First-principles data

| Formula | Symmetry | Theory | Remark | Result |
|---|---|---|---|---|
| Ni₄Ge | P1̄ | PET-OMat-S (machine-learned potential) | - | unit cell volume 113.0 Å³; number of atoms in the cell 10 |
| Pb4SnSe3TeS | Pm | PET-OMAD-S (machine-learned potential) | - | unit cell volume (20 atoms) 572.8 Å³ |
| cubic perovskite KMnF3 | Pm-3m | SevenNet-0 (machine-learned potential) | - | unit cell volume 77.50 Å³; number of atoms in the cell 5 |
| 1T-platinum diselenide | - | rev-vdW-DF2 | - | unit cell volume 61.72 Å³; number of atoms in the cell 3; volume per atom 20.57 Å³ |
| VTeI | P2₁/m | PET-OMat-S+D3(BJ) (machine-learned potential) | - | unit cell volume 163.2 Å³; number of formula units Z 2 |
| Ga₃Al₅ | C2/m | PET-OMAD-S (machine-learned potential) | doubtful | unit cell volume 263.8 Å³; number of formula units Z 2 |
| Tl₂Li₂GeTe₄ | Fmm2 | r2SCAN+rVV10 | - | unit cell volume 1049 Å³; number of formula units Z 4 |
| In₂ScAlN₄ | Cm | PET-OMAD-S (machine-learned potential) | - | unit cell volume 178.8 Å³; number of formula units Z 2; volume per atom 11.17 Å³ |